Computed values

Calculations on Mg2IrCu [Fm-3m, No. 225] with r2SCAN meta-GGA yield a distance to the convex hull of 34 meV atom⁻¹, an atomization energy per atom of 3.87 eV/atom, a N(E_F) of 0.33 per eV per atom, a band value of the electronic specific heat coefficient of 3.12 mJ/(mol K²), a crystallographic density D_x of 8.53 g cm⁻³ and a formation energy with SOC of -0.238 eV/atom.